Computed values

- MnNi3Ga2 (space group P-3m1), +1.5% biaxial strain in the (0001) plane: SevenNet-0 (machine-learned potential) frequency of the lowest Γ-point optical mode (negative values denote imaginary frequencies) 65.40 cm⁻¹
- tetragonal YNbO$_{4}$ (space group I4$_{1}$/a), hole transport: r²SCAN+SOC thermopower S with 1e+18 carriers/cm³ at 300 K 736 uV/K, thermopower S with 1e+19 carriers/cm³ at 300 K 538 uV/K, thermopower S with 1e+20 carriers/cm³ at 300 K 342 uV/K, thermopower S with 1e+21 carriers/cm³ at 300 K 161 uV/K
- TiNiB (space group Cmcm): DFT (r2SCAN) E$_{form}$ -0.71 eV atom⁻¹
- ordered In$_{0.5}$Al$_{0.5}$P$_{0.5}$As$_{0.5}$ (space group R3m), ε$_{biax}$ = -0.5% in the (0001) plane: N12 calculated energy band gap 1.46 eV
- BiP (space group C2/m): r²SCAN+rVV10 E$_{form}$ 0.08 eV atom⁻¹
- ordered In$_{0.875}$Al$_{0.125}$Sb (space group Amm2), [010] axis strained uniaxially by -3%: DFT (r2SCAN) average volume per atom 33.9 Å3/atom
- Mg$_{3}$V$_{2}$O$_{8}$ (space group Cmce): hybrid DFT (HSE06) high-frequency dielectric constant 3.43, index of refraction (n) 1.85, birefringence 0.014, sub-bandgap reflectance 0.089, electronic polarizability 15.3 Å³ per formula unit
- HAsO3 (space group P21/c): hybrid DFT (HSE06) calculated energy band gap 5.76 eV
- Sn$_{5}$O$_{2}$(PO$_{4}$)$_{2}$ (space group P$\bar{1}$), electron transport: HSE06+SOC highest power factor normalised by the relaxation time at 300 K 4.4 ×10¹⁰ W/(m K² s), highest power factor normalised by the relaxation time at 600 K 7.9 ×10¹⁰ W/(m K² s), highest power factor normalised by the relaxation time at 900 K 10 ×10¹⁰ W/(m K² s)
- RhPdAg$_{4}$ (space group Pmmm): hybrid DFT (HSE06) magnetic moment per atom 0.14 Bohr magnetons per atom
- In$_{4}$SiS$_{4}$ (space group Cc): r²SCAN+rVV10 average QTAIM atomic volume of In 27.1 Å^3, average QTAIM atomic volume of Si 5.7 Å^3, average QTAIM atomic volume of S 28.6 Å^3
- MgNiPdIn (space group F$\bar{4}$3m): DFT (r2SCAN) free-carrier plasma energy without interband screening 7.09 eV, energy of the lowest-lying plasmon 13.29 eV, −ε′/ε″ (633 nm) 0.20, solar absorptivity of the opaque material 34 %, visible transmittance T$_{vis}$ at a film thickness of 10 nm 35 %, average interband ε₂ between 800 and 2500 nm 6.6
- Co$_{4}$MnSe$_{8}$ (space group F$\bar{4}$3m): DFT (r2SCAN) rigidity modulus 30.2 GPa, Young's modulus E 78.8 GPa, Poisson ratio (ν) 0.30, ρ 6.07 g/cc, incompressibility K 67.3 GPa, universal elastic anisotropy index 0.22
- AlNiF6 (space group R-3): DFT (r2SCAN) (remark: doubtful: two programs disagree under PBEsol) average volume per atom 10.9 Å3/atom
- AgAlO$_{2}$ (space group Pna2$_{1}$), Mg replacing Al (Mg$_{Al}$): r²SCAN with HSE06 band edges (remark: further charges may be stable) number of unpaired spins in charge state 0 1, number of unpaired spins in charge state -1 0.00
- Mn$_{4}$Fe$_{3}$In$_{2}$ (space group P$\bar{1}$), (001)-oriented surface: DFT (r2SCAN) vacuum work function 3.99 eV
- Ba2Fe11Ge2O22 (space group P-3m1): r²SCAN+U E$_{form}$ -1.93 eV atom⁻¹
- Rb$_{2}$PtTe$_{2}$ (space group Immm): r²SCAN+rVV10 calculated energy band gap 1.16 eV
- AlH3 (space group R-3c): DFT (r2SCAN) electron effective mass m* 0.34 m_e
- Ba$_{4}$Ir$_{3}$O$_{10}$ (space group Cmce), Ba–Ir exchange defect, charge: 0: DFT (r2SCAN) (remark: ends as another defect, in which an exchanged atom lies far from the site that it was given) defect formation energy E$_{form}$ of a closely spaced antisite pair 5.52 eV
- Zn$_{2}$TiON$_{2}$ (space group Cmc2$_{1}$): HSE06+D3 calculated direct gap E$_{g}$^dir 3.47 eV, ρ 5.20 g/cc, E$_{compound}$ − E$_{competing}$ phases 48 meV atom⁻¹
- SrNi$_{2}$Sn$_{2}$O$_{7}$ (space group I4/mmm): r²SCAN+U compression modulus 168 GPa
- Ni2InAlO5 (space group C2/m): hybrid DFT (HSE06) (remark: the magnetic order is undecided) magnetic moment per atom 0.00 Bohr magnetons per atom
- Ag$_{5}$(PO$_{4}$)Se (space group P4/nmm): HSE06+SOC intrinsic carrier concentration at 900 K 1.7e+16 cm⁻³